formula & space group & theory & unit cell volume (hexagonal axes, 15 atoms) [Å³] \\
\hline
In2S3 & #166 & SevenNet-l3i5+D3(BJ) (machine-learned potential) & 331.8 \\